Simulation summary

At the HSE06 hybrid DFT level, the (100) surface of LaNiSb (F-43m) (ending in half a plane of Ni over LaSb, from the bulk band edges) shows a surface electron affinity (EA) of 3.03 eV.